formula; symmetry; method; remark; Pugh ratio (K/G); compressional wave velocity [km s⁻¹]; sound velocity vT (shear mode) [km s⁻¹]; average speed of sound [km s⁻¹]; Debye temp. [K]; κL,min [W/m-K]
monoclinic K2LiBO3; C2, No. 5; r²SCAN; -; 2.43; 5.49; 2.83; 3.16; 396; 1.1
monoclinic intermetallic Hf2Ti3Bi2; C2/m, No. 12; r²SCAN; metallic, and in good metals electrons carry most of the heat; 1.95; 3.99; 2.20; 2.45; 263; 0.61
tetragonal calcium yttrium telluride Ca4YTe5; I4/mmm, No. 139; r2SCAN+rVV10; metallic, and in good metals electrons carry most of the heat; 1.58; 4.25; 2.49; 2.76; 261; 0.52
ZrTiCSe; P63mc; r²SCAN; metallic, and in good metals electrons carry most of the heat; 1.43; 7.02; 4.23; 4.67; 565; 1.4